Compound & Symmetry & Method & Result \\
\hline
Sr3CoBi2O9 & P-3m1 & SevenNet-0 (machine-learned potential) & conventional cell volume (15 atoms) 218.4 Å³ \\
K3Tb2ScS6 & C2/m & r²SCAN+rVV10 & unit cell volume 592.3 Å³; number of formula units Z 2 \\
TlInP2 & R3m & MACE-MPA-0+D3(BJ) (machine-learned potential) & volume of the unit cell (hexagonal axes) 317.6 Å³; number of formula units Z 3 \\
SnSiAs2 & I-42d & PET-MAD-S 1.6 (machine-learned potential) & volume of the conventional unit cell 391.0 Å³; number of formula units Z 4; volume per atom 24.44 Å³ \\
delta′-NbN & P63/mmc & PBEsol & volume of the conventional unit cell (Z = 2) 41.76 Å³; volume per atom 10.44 Å³ \\
NiFeF6 & C2/c & r²SCAN+U & volume of the conventional unit cell 517.1 Å³; number of formula units Z 4 \\
Pb3VN3 & Cmcm & r2SCAN & cell volume 533.6 Å³; number of formula units Z 4 \\
Ca2V2O7 & P-1 & HSE06 & unit cell volume (22 atoms) 292.2 Å³ \\
marcasite-type FeP2 & - & r2SCAN & volume of the conventional unit cell 75.42 Å³; number of formula units Z 2 \\
HgSO4 & Pmn2_1 & SevenNet-l3i5 (machine-learned potential) & cell volume 164.3 Å³; number of formula units Z 2; volume per atom 13.70 Å³ \\
Ta2Nb4CN2 & C2 & PBEsol & unit-cell volume (18 atoms) 239.5 Å³ \\
CsCl-type NiAl & - & r²SCAN+D3 & cell volume (2 atoms) 23.10 Å³ \\
NaRhF6 & R-3 & SevenNet-l3i5 (machine-learned potential) & unit cell volume (hexagonal axes, Z = 3) 373.3 Å³ \\
Ba2FeNi2N2 & Cmce & r2SCAN & cell volume 557.2 Å³; number of atoms in the cell 28 \\
KNaPdCl6 & P312 & r²SCAN+rVV10 & cell volume (9 atoms) 249.1 Å³; volume per atom 27.68 Å³ \\
DyTiSbO6 & P312 & r²SCAN+rVV10 & cell volume 111.5 Å³; number of atoms in the cell 9 \\
LiBi8InTe14 & P2/m & PBE+D3(BJ) & unit cell volume (Z = 1) 773.6 Å³ \\
Mn5GaAl4 & P4/mmm & PBEsol & unit cell volume 123.6 Å³; number of formula units Z 1 \\
LaYO3 & P-6m2 & PBEsol & unit cell volume (Z = 1) 101.1 Å³ \\
Au3SeCl & R3m & r²SCAN+rVV10 & cell volume (hexagonal axes) 372.3 Å³; number of atoms in the cell 15 \\
In3AlSb2As2 & R3m & PET-OMat-S (machine-learned potential) & unit cell volume (hexagonal axes) 752.2 Å³; number of formula units Z 3 \\
CaO & F-43m & AFQMC & unit cell volume (Z = 4) 143.5 Å³ \\
NbNi2In & Fm-3m & SOGGA & cell volume V 225.8 Å³; number of formula units Z 4; volume per atom 14.11 Å³ \\
LiTmF4 & P2_1/m & r2SCAN & unit cell volume (Z = 2) 128.4 Å³ \\